First-principles data

| compound | symmetry | system | functional | result |
|---|---|---|---|---|
| Zn$_{2}$Hg$_{2}$TeS$_{3}$ | Cm | - | DFT-HSE06 | theoretical band gap 0.5 eV |
| Fe14CoAl | Cmmm | (110) surface, ending in Fe3Al over 4 Fe | DFT-r2SCAN | work function 4.2 eV |
| HfMgN$_{2}$ | I4$_{1}$/amd | - | r2SCAN shifted to the HSE06 gap | theoretical onset above band gap 1.19 eV; onset of direct absorption at 10 per μm 3.61 eV; direct absorption at 589 nm 0.011 per μm; efficiency of an ideal solar cell 0.5 μm thick by direct absorption 3.2 % |
| C26H38N4NiO4 | P-1 | - | r2SCAN+rVV10 | mean Bader basin volume (N) 10.2 Å³; mean Bader basin volume (H) 6.6 Å³; mean Bader basin volume (Ni) 9.3 Å³; mean Bader basin volume (C) 9.0 Å³; mean Bader basin volume (O) 13.9 Å³ |